First-principles data

At the spin-polarised G0W0 from HSE06 level, 2H-AgFeO2 shows an energy of the lowest unoccupied d state relative to the CBM (G0W0 on HSE06) of 0.00 eV.
According to spin-polarised G0W0 from HSE06, NiMnI4 (R-3m, #166) has an energy of the lowest unoccupied d state relative to the CBM (G0W0 on HSE06) of 0.00 eV.